Simulation summary

Task: estimate the r2SCAN+rVV10 result for CsNdHgSe3 (space group Cmcm).
Answer: rms displacement along one axis at 0 K (Cs) 0.051 Å, rms displacement along one axis at 0 K (Nd) 0.039 Å, rms displacement along one axis at 0 K (Hg) 0.042 Å and rms displacement along one axis at 0 K (Se) 0.045 Å

Q: What does r2SCAN give for the (11-21) surface of Zr3Ni2PdAl3 (space group P-62m) (ending in PdAl over Zr)?
A: The work function is 4.42 eV.

Q: What does r2SCAN with HSE06 band edges give for interstitial H in Na2S2O3 (space group P21/c) (in the growth that favours it most)?
A: The formation energy with Fermi level in mid gap is 1.25 eV.

Task: estimate the r2SCAN result for LaPtP (space group P63/mmc).
Answer: electrons per atom (filled shells, P 3p) 3.7 and band centre from the Fermi level (filled shells, P 3p) -3.78 eV

Q: What does r2SCAN give for Mo2Ir3Zn (space group P4/mmm)?
A: The mean Bader charge (Mo) is 0.94 e, the mean Bader charge (Ir) is -0.80 e and the mean Bader charge (Zn) is 0.50 e.

Q: What does r2SCAN + SOC give for electrons in In5GaF8 (space group I-4)?
A: The highest power factor over relaxation time (300 K) is 11 ×10¹⁰ W/(m K² s), the highest power factor over relaxation time (600 K) is 24 ×10¹⁰ W/(m K² s) and the highest power factor over relaxation time (900 K) is 28 ×10¹⁰ W/(m K² s).

Q: What does r2SCAN give for ZnMo2O7 (space group P21) (remark: signs depend on the cell's orientation)?
A: The piezoelectric strain coefficient (d34) is 1.1 pC/N and the piezoelectric strain coefficient (d36) is 3.6 pC/N.

Task: estimate the r2SCAN result for LaMg2In2 (space group I4/mmm).
Answer: energy of formation -0.46 eV/atom